First-principles data

[optB88-vdW] tetragonal RuNiCuAl3 (space group P4mm, tetragonal): volume of the conventional unit cell = 78.94 Å³, number of formula units Z = 1, volume per atom = 13.16 Å³
[r²SCAN] Na2LaIrO6 (space group P21/c): volume of the conventional unit cell = 269.2 Å³, number of atoms in the cell = 20